DFT results

| compound | space group | theory | result |
|---|---|---|---|
| PtSnTiSe$_{6}$ | Cm | HSE06+D3(BJ) | cell volume V 388.3 Å³; number of atoms in the cell 18 |
| Ni$_{4}$GeB | Pnma | r2SCAN | volume of the unit cell (Z = 4) 244.6 Å³ |